{"compound": "Au2In3Sn", "space_group": "P-4m2, #115", "method": "DFT (r2SCAN)", "resistivity from phonons at 300 K (in the basal plane) [μΩ cm]": 12.52, "resistivity from phonons at 300 K (along c) [μΩ cm]": 13.71, "electron-phonon coupling constant λ": 0.438, "electrons' mean free path at 300 K [nm]": 11.76}
{"compound": "TaTiRu4Rh2", "space_group": "P4/mmm, #123", "method": "DFT (r2SCAN)", "resistivity from phonons at 300 K (in the basal plane) [μΩ cm]": 17.01, "resistivity from phonons at 300 K (along c) [μΩ cm]": 17.58, "electron-phonon coupling constant λ": 0.710, "electrons' mean free path at 300 K [nm]": 4.458}